{"formula": "C54 RuAl2", "case": "electrons", "xc": "r2SCAN+SOC", "remark": "The undoped crystal's own electrons and holes change the coefficient by 10 μV/K or more up to 10¹⁹ per cm³ at 300 K, up to 10²⁰ at 600 K and up to 10²⁰ at 900 K, and the second set's often at heavier doping and lower temperature too. Those values, of which some even have their sign reversed, hang on the gap, and on giving electrons and holes the same relaxation time. HSE06 gives these bands a gap of 0.58 eV", "Seebeck coefficient at 900 K (doping 1e+18 per cm³) [μV/K]": 72, "Seebeck coefficient at 900 K (doping 1e+19 per cm³) [μV/K]": 50, "Seebeck coefficient at 900 K (doping 1e+20 per cm³) [μV/K]": -182, "Seebeck coefficient at 900 K (doping 1e+21 per cm³) [μV/K]": -210}
{"formula": "Cd3BeTe4", "sg": "P-43m", "case": "electrons", "xc": "r2SCAN+SOC", "Seebeck coefficient at 900 K (doping 1e+18 per cm³) [μV/K]": -387, "Seebeck coefficient at 900 K (doping 1e+19 per cm³) [μV/K]": -203, "Seebeck coefficient at 900 K (doping 1e+20 per cm³) [μV/K]": -100}
{"formula": "SrGa2O4", "sg": "P21/c", "case": "holes", "xc": "HSE06+SOC", "remark": "The holes are so heavy that they may hop rather than move in bands, which the calculation assumes", "Seebeck coefficient at 900 K (doping 1e+18 per cm³) [μV/K]": 769, "Seebeck coefficient at 900 K (doping 1e+19 per cm³) [μV/K]": 571, "Seebeck coefficient at 900 K (doping 1e+20 per cm³) [μV/K]": 372, "Seebeck coefficient at 900 K (doping 1e+21 per cm³) [μV/K]": 170}
{"formula": "ZrSiTe", "sg": "P4/nmm", "case": "holes", "xc": "r2SCAN+SOC", "remark": "The undoped crystal's own electrons and holes change the coefficient by 10 μV/K or more up to 10²¹ per cm³ at 300 K, up to 10²¹ at 600 K and up to 10²¹ at 900 K, and the second set's often at heavier doping and lower temperature too. Those values, of which some even have their sign reversed, hang on the overlap, and on giving electrons and holes the same relaxation time. r2SCAN can close a real gap. HSE06 gives these bands no gap", "Seebeck coefficient at 900 K (doping 1e+18 per cm³) [μV/K]": -8, "Seebeck coefficient at 900 K (doping 1e+19 per cm³) [μV/K]": -8, "Seebeck coefficient at 900 K (doping 1e+20 per cm³) [μV/K]": -8}